formula & space group & method & remark & net moment [μB/atom] \\
\hline
Ir3Hf2Ca & P4/mmm, No. 123 & DFT (r2SCAN) & the magnetic order is undecided & 0.0 \\
MnSi4P4 & P1, No. 1 & DFT (r2SCAN) & - & 0.1 \\
NiRh2Sb & Pmmn, No. 59 & DFT (r2SCAN) & - & 0.2 \\
Li3La3Sb4 & I-43d & r²SCAN+rVV10 & - & 0.0 \\
Zn2Mn6CN & P4/mmm, No. 123 & DFT (r2SCAN) & - & 0.6 \\
Heusler InAu2Y & Fm-3m, No. 225 & DFT (r2SCAN) & - & 0.0 \\
Mg4Y5La3Te4Se12 & Pm, No. 6 & hybrid DFT (HSE06) & - & 0.0 \\
Pd3Pt7Cu2 & P2/m & DFT (r2SCAN) & - & 0.0 \\
Pd3LaSe4 & Pm-3n, No. 223 & r²SCAN+rVV10 & - & 0.0 \\
Lu2MgTe4 & Fd-3m & DFT (r2SCAN) & - & 0.0 \\
Ir3Ni2 & R-3m & DFT (r2SCAN) & doubtful: two programs disagree under PBEsol & 0.3 \\
FeLi6H8 & Fm-3m, No. 225 & DFT (r2SCAN) & - & 0.0 \\